La2MgGa6 (space group P-3m1) / r²SCAN / lanthanum electric field gradient (Vzz): -0.01 ×10²¹ V/m² / magnesium electric field gradient (Vzz): -0.17 ×10²¹ V/m² / electric field gradient asymmetry η at the magnesium nucleus: 0.00 / magnitude of the Mg quadrupole coupling constant: 0.796 MHz / highest pure quadrupole resonance frequency of magnesium: 0.239 MHz / gallium electric field gradient (Vzz): -5.73 ×10²¹ V/m²
monoclinic C6H5BrN2O (space group P21/c) / r2SCAN+rVV10 / oxygen electric field gradient (Vzz): -14.4 ×10²¹ V/m² / electric field gradient asymmetry η at the oxygen nucleus: 0.47 / magnitude of the O quadrupole coupling constant: 8.94 MHz / highest pure quadrupole resonance frequency of oxygen: 2.58 MHz / bromine electric field gradient (Vzz): 71.2 ×10²¹ V/m² / electric field gradient asymmetry η at the bromine nucleus: 0.09